{"formula": "BaGeZn", "sg": "#194", "case": "(10-11) surface, outermost layer Ba, subsurface Zn and, on the other side, outermost layer Zn, subsurface Ge", "xc": "r²SCAN", "averaged surface energy E_surf [J m⁻²]": 0.80, "average tensile surface stress (τ11 + τ22)/2 [N/m]": 0.3}
{"formula": "TiW7", "sg": "Im-3m", "case": "(110) surface, ending in 4 W over TiW3 and, on the other side, ending in TiW3 over 4 W", "xc": "r²SCAN", "averaged surface energy E_surf [J m⁻²]": 3.37, "average tensile surface stress (τ11 + τ22)/2 [N/m]": 4.5}
{"formula": "rhombohedral Ni₃S₂", "case": "(01-12) surface, outermost layer Ni, subsurface 2 S and, on the other side, outermost layer Ni, subsurface Ni and 2 S", "xc": "r²SCAN", "averaged surface energy E_surf [J m⁻²]": 1.09, "average tensile surface stress (τ11 + τ22)/2 [N/m]": 0.7}
{"formula": "MgNbO₆Pt", "sg": "#102", "case": "(001) surface, outermost layer a half layer of MgO₂, subsurface NbO₂ and, on the other side, outermost layer a half layer of MgO₂, subsurface PtO₂", "xc": "r²SCAN", "averaged surface energy E_surf [J m⁻²]": 1.59, "average tensile surface stress (τ11 + τ22)/2 [N/m]": 0.9}
{"formula": "CuNi₃", "sg": "#123", "case": "(001) surface, outermost layer Cu, subsurface Ni and, on the other side, outermost layer Ni, subsurface Ni and Ni", "xc": "r²SCAN", "averaged surface energy E_surf [J m⁻²]": 2.08, "average tensile surface stress (τ11 + τ22)/2 [N/m]": 2.0}
{"formula": "PdY₂", "sg": "#62", "case": "(100) surface, outermost layer Y, subsurface Pd and, on the other side, outermost layer Y, subsurface Y", "xc": "r²SCAN", "averaged surface energy E_surf [J m⁻²]": 1.21, "average tensile surface stress (τ11 + τ22)/2 [N/m]": 1.6}
{"formula": "Sc3Ni2Si4", "sg": "Pnma", "case": "(101) surface, ending in Sc over Sc and ScSi and, on the other side, ending in Ni over Si", "xc": "r²SCAN", "averaged surface energy E_surf [J m⁻²]": 1.58, "average tensile surface stress (τ11 + τ22)/2 [N/m]": 0.8}
{"formula": "Ba₂In₄IrPt", "sg": "#38", "case": "(001) surface, outermost layer a half layer of Ba, subsurface Ba, 2 In and Ir and, on the other side, outermost layer a half layer of Ba, subsurface 2 In and Pt", "xc": "r²SCAN", "averaged surface energy E_surf [J m⁻²]": 0.70, "average tensile surface stress (τ11 + τ22)/2 [N/m]": 0.6}